Compound & Space group & Case & Method & Seebeck coefficient S at T = 300 K and doping concentration 1e+18 cm⁻³ [μV/K] & Seebeck coefficient S at T = 300 K and doping concentration 1e+19 cm⁻³ [μV/K] & Seebeck coefficient S at T = 300 K and doping concentration 1e+20 cm⁻³ [μV/K] & Seebeck coefficient S at T = 300 K and doping concentration 1e+21 cm⁻³ [μV/K] \\
\hline
BiInTa$_2$O$_8$ & P$\bar{1}$ & free carriers (electrons) & r²SCAN + spin-orbit coupling & -683 & -486 & -291 & -107 \\
KNaNdTaO5 & P4/nmm & electrons & HSE06 & -486 & -290 & -118 & -24 \\